First-principles data

Compound & Symmetry & Case & Functional & Remark & Result \\
\hline
In$_{2}$C$_{3}$N$_{6}$ & R$\bar{3}$c & Cr substituting for In (Cr$_\text{In}$) & r²SCAN with HSE06 band edges & further charges may be stable & zero-phonon line (ZPL) for electron capture at q = +1 2.76 eV; relaxation energy for electron capture in charge state +1 0.51 eV; average phonon energy for electron capture in charge state +1 90 meV; Huang–Rhys factor (lower bound) for electron capture in the +1 charge state 5.7; free-to-bound emission peak (radiative electron capture, initial q = +1) 2.24 eV \\
GaCdPS & R3m & vacancy on the P sublattice (V$_\text{P}$) & r²SCAN with HSE06 band edges & further charges may be stable & zero-phonon energy for hole capture at a centre of charge 0 1.23 eV; relaxation energy for hole capture in charge state 0 0.59 eV; mean phonon energy ħω for hole capture at q = 0 17 meV; ΔE$_{b}$ (classical, nonradiative hole capture, q = 0) 0.17 eV; luminescence peak if a centre of charge 0 captures a hole radiatively 0.63 eV; emission linewidth at 300 K for hole capture by the 0 charge state 0.42 eV \\
ZrMo$_{2}$O$_{8}$ (zirconium molybdate) & C2/m & F substituting for O (F$_\text{O}$), site 4i at 0.39 0 0.63 & HSE & further charges may be stable & zero-phonon energy for hole capture at a centre of charge 0 3.56 eV; relaxation energy for hole capture in charge state 0 1.28 eV; mean phonon energy ħω for hole capture at q = 0 88 meV; lower-bound estimate of the Huang–Rhys parameter S for hole trapping in charge state 0 14.4; ΔE$_{b}$ (classical, nonradiative hole capture, q = 0) 1.02 eV; luminescence peak if a centre of charge 0 captures a hole radiatively 2.29 eV \\
MgP$_{2}$O$_{6}$ (magnesium metaphosphate) & C2/c & N substituting for O (N$_\text{O}$), site 8f at 0.08 0.11 0.15 & r²SCAN with HSE06 band edges & further charges may be stable & zero-phonon line (ZPL) for electron capture at q = 0 5.25 eV; relaxation energy for electron capture in charge state 0 1.40 eV; average phonon energy for electron capture in charge state 0 98 meV; Huang–Rhys factor (lower bound) for electron capture in the 0 charge state 14.3; classical electron capture barrier for charge state 0 2.64 eV; free-to-bound emission peak (radiative electron capture, initial q = 0) 3.85 eV \\
alpha-silicon nitride & - & Ca substituting for Si (Ca$_\text{Si}$), site 6c at 0.08 0.51 0 & r²SCAN with HSE06 band edges & - & zero-phonon line (ZPL) for electron capture at q = -1 3.00 eV; relaxation energy for electron capture in charge state -1 0.87 eV; average phonon energy for electron capture in charge state -1 91 meV; Huang–Rhys factor (lower bound) for electron capture in the -1 charge state 9.5; classical electron capture barrier for charge state -1 1.32 eV; free-to-bound emission peak (radiative electron capture, initial q = -1) 2.14 eV \\
Y$_{6}$SeO$_{12}$ & R$\bar{3}$ & C substituting for O (C$_\text{O}$), site 18f at 0.03 0.23 0.4 & r²SCAN with HSE06 band edges & further charges may be stable & zero-phonon energy for hole capture at a centre of charge +3 1.97 eV; relaxation energy for hole capture in charge state +3 1.26 eV; mean phonon energy ħω for hole capture at q = +3 50 meV; lower-bound estimate of the Huang–Rhys parameter S for hole trapping in charge state +3 25.3; ΔE$_{b}$ (classical, nonradiative hole capture, q = +3) 0.10 eV; luminescence peak if a centre of charge +3 captures a hole radiatively 0.71 eV \\
2H-WSe2 & P63/mmc & H on Se's site & HSE & - & zero-phonon energy for hole capture at a centre of charge -1 1.08 eV; relaxation energy for hole capture in charge state -1 0.25 eV; mean phonon energy ħω for hole capture at q = -1 57 meV; ΔE$_{b}$ (classical, nonradiative hole capture, q = -1) 0.68 eV; luminescence peak if a centre of charge -1 captures a hole radiatively 0.83 eV; emission linewidth at 300 K for hole capture by the -1 charge state 0.32 eV \\
Tl$_{2}$GeSe$_{3}$ & P$\bar{1}$ & Ge-on-Se antisite defect (Ge$_\text{Se}$), site 2i at 0.48 0.6 0.74 & r²SCAN+rVV10 with HSE06 band edges & further charges may be stable & zero-phonon line (ZPL) for electron capture at q = +1 0.89 eV; relaxation energy for electron capture in charge state +1 0.25 eV; average phonon energy for electron capture in charge state +1 14 meV; Huang–Rhys factor (lower bound) for electron capture in the +1 charge state 18.2; classical electron capture barrier for charge state +1 0.41 eV; free-to-bound emission peak (radiative electron capture, initial q = +1) 0.64 eV \\